We ran r²SCAN on Al2 Au1 Mn1 (P4/mmm, #123) and found that its cell volume (4 atoms) is 59.68 Å³.
We ran r²SCAN on Ba1 Cd1 O1 S1 (P6₃mc, #186) and found that its cell volume (8 atoms) is 191.2 Å³.
We ran SCAN+rVV10 on Be2 P3 Sb1 Si2 (C2, #5) and found that its conventional cell volume (16 atoms) is 291.2 Å³ and its volume per atom is 18.20 Å³.
We ran PBE+D3 on Al1 Ga1 Li2 O4 (C2/m, #12) and found that its unit cell volume is 136.4 Å³, its number of atoms in the cell is 16 and its volume per atom is 8.525 Å³.